Calculated properties

We ran MACE-MPA-0 (machine-learned potential) on Pb2Cd2S3Se in R3m and found that its volume of the conventional unit cell (hexagonal axes) is 585.8 Å³ and its number of formula units Z is 3.

We ran GGA-PBEsol on Pb4Mn4PAs3 in Pmm2 and found that its volume of the unit cell is 239.5 Å³ and its number of formula units Z is 1.

When Al4P2BiAs in I-4 is calculated with rSCAN, the cell volume V is 375.5 Å³, the number of formula units Z is 2 and the volume per atom is 23.47 Å³.

When BiNbCl8 in P2 is calculated with PBE+D3(BJ), the unit-cell volume (10 atoms) is 287.8 Å³.

When Zr2Ti2PbGa in I4mm is calculated with HSE06, the volume of the conventional unit cell (Z = 2) is 241.8 Å³.

When HfSn3O8 in P2/m is calculated with LDA, the cell volume V (12 atoms) is 144.9 Å³.

We ran r²SCAN on Na2CdSiO4 in Pc and found that its unit cell volume is 218.7 Å³, its number of formula units Z is 2 and its volume per atom is 13.67 Å³.

When ZnHgSeTe in R3m is calculated with LDA, the conventional cell volume (hexagonal axes) is 326.6 Å³ and the number of formula units Z is 3.

When Sc2PbSb in Cmcm is calculated with GGA-PBEsol, the volume of the conventional unit cell (Z = 4) is 392.3 Å³.

When Dy2YTaO7 in Cmcm is calculated with HSE06, the unit cell volume (44 atoms) is 577.3 Å³ and the volume per atom is 13.12 Å³.

When CsY3Zn4Te2 in P63/mmc is calculated with r²SCAN, the cell volume V is 553.6 Å³ and the number of atoms in the cell is 20.

When TaW2VP4 in C2 is calculated with GGA-PBEsol, the unit cell volume is 227.8 Å³ and the number of atoms in the cell is 16.